Calculated properties

[DFT (r2SCAN)] Gd2CH2 in P-3m1, No. 164: area fraction of {0001} facets in the Wulff shape = 35 %